crystal  symmetry  theory  remark  result
Mg2TiSiO6  R3  GGA-PBE  -  conventional cell volume (hexagonal axes, 30 atoms) 292.6 Å³; volume per atom 9.755 Å³
ZnHg3S4  P-43m  vdW-DF3-opt1  -  conventional cell volume 192.4 Å³; number of formula units Z 1; volume per atom 24.05 Å³
rhombohedral CuInO2  R3m, rhombohedral  SevenNet-0 (machine-learned potential)  -  conventional cell volume (hexagonal axes) 170.2 Å³; number of formula units Z 3
orthorhombic SnGeSi  Imma, orthorhombic  PET-OMat-S (machine-learned potential)  -  conventional cell volume 317.7 Å³; number of formula units Z 4; volume per atom 26.47 Å³
hexagonal ZrPd2Zn  P63/mmc, hexagonal  PET-OMAD-S (machine-learned potential)  -  conventional cell volume 132.8 Å³; number of formula units Z 2
NbAgCo4  F-43m  LDA  doubtful  conventional cell volume (Z = 4) 281.9 Å³
monoclinic Cd2Si2P3As  C2, monoclinic  r²SCAN  -  conventional cell volume 350.1 Å³; number of formula units Z 2
cubic La6CoSn2  Fm-3m, cubic  r²SCAN  -  conventional cell volume 1114 Å³; number of atoms in the cell 36
orthorhombic SrMgAuSi2  F222, orthorhombic  r²SCAN  -  conventional cell volume 409.1 Å³; number of atoms in the cell 20
ScGa3C3  P63/mmc  r²SCAN  -  conventional cell volume (Z = 2) 169.0 Å³
hexagonal RbMgI3  P63/mmc, hexagonal  r²SCAN+rVV10  -  conventional cell volume 390.7 Å³; number of formula units Z 2
rhombohedral PbSnP2  R3m, rhombohedral  PET-MAD-S 1.6+D3(BJ) (machine-learned potential)  -  conventional cell volume (hexagonal axes) 372.9 Å³; number of formula units Z 3
Ca2HfTiO6  I4/m  MACE-MPA-0+D3(BJ) (machine-learned potential)  -  conventional cell volume 242.1 Å³; number of formula units Z 2
Si5Ge3  P-43m  PET-OMAD-S (machine-learned potential)  -  conventional cell volume 167.2 Å³; number of atoms in the cell 8; volume per atom 20.90 Å³
rhombohedral In2Ga2NSb3  R-3m, rhombohedral  r²SCAN+D3(BJ)-ATM  -  conventional cell volume (hexagonal axes) 513.2 Å³; number of formula units Z 3
tetragonal Mg3S2Se  I-4m2, tetragonal  GGA-PBE  -  conventional cell volume (12 atoms) 298.6 Å³; volume per atom 24.88 Å³
cubic Ta6Cu8Be15  Fm-3m, cubic  r²SCAN  -  conventional cell volume (116 atoms) 1246 Å³; volume per atom 10.74 Å³
hexagonal YScCO  P63mc, hexagonal  AM05  -  conventional cell volume (8 atoms) 120.9 Å³; volume per atom 15.12 Å³
cubic TiV3CN3  Pm-3m, cubic  HSEsol  -  conventional cell volume (Z = 1) 68.24 Å³
orthorhombic Hf6AlGaN2  Amm2, orthorhombic  SevenNet-0 (machine-learned potential)  -  conventional cell volume 335.0 Å³; number of formula units Z 2; volume per atom 16.75 Å³
LaZn5  P6/mmm  LDA  -  conventional cell volume 99.92 Å³; number of formula units Z 1
monoclinic BaHg4Sb2  C2/m, monoclinic  GGA-PBEsol  -  conventional cell volume (Z = 2) 387.5 Å³
Ca5As4P4  C2/m  LDA  -  conventional cell volume (26 atoms) 587.1 Å³; volume per atom 22.58 Å³
rock-salt TaC  -  GGA-PBEsol  -  conventional cell volume (Z = 4) 87.51 Å³